{"compound": "Ag2ThF6", "space_group": "Immm", "method": "r²SCAN shifted to the HSE06 gap", "direct absorption edge (α = 1 μm⁻¹) [eV]": 5.38, "calculated offset of the absorption onset above the band gap [eV]": 1.09, "direct absorption edge (α = 10 μm⁻¹) [eV]": 6.85, "α_direct at λ = 589 nm [per μm]": 0.00, "ideal PCE at 0.5 μm absorber thickness (direct transitions only) [%]": 0.0}
{"compound": "C2H6S2", "space_group": "P21/c", "method": "r²SCAN+rVV10 shifted to the HSE06 gap", "direct absorption edge (α = 1 μm⁻¹) [eV]": 5.08, "calculated offset of the absorption onset above the band gap [eV]": 0.20, "direct absorption edge (α = 10 μm⁻¹) [eV]": 5.34, "α_direct at λ = 589 nm [per μm]": 0.00, "ideal PCE at 0.5 μm absorber thickness (direct transitions only) [%]": 0.0}
{"compound": "Li2CaTa2O7", "space_group": "Cmcm", "method": "r²SCAN shifted to the HSE06 gap", "direct absorption edge (α = 1 μm⁻¹) [eV]": 4.52, "calculated offset of the absorption onset above the band gap [eV]": 0.38, "direct absorption edge (α = 10 μm⁻¹) [eV]": 5.29, "α_direct at λ = 589 nm [per μm]": 0.00, "ideal PCE at 0.5 μm absorber thickness (direct transitions only) [%]": 0.0}
{"compound": "Ho2CrO6", "space_group": "C2/c", "method": "r²SCAN shifted to the HSE06 gap", "remark": "4f levels left out", "direct absorption edge (α = 1 μm⁻¹) [eV]": 3.10, "calculated offset of the absorption onset above the band gap [eV]": 0.06, "direct absorption edge (α = 10 μm⁻¹) [eV]": 3.30, "α_direct at λ = 589 nm [per μm]": 0.00, "ideal PCE at 0.5 μm absorber thickness (direct transitions only) [%]": 3.6}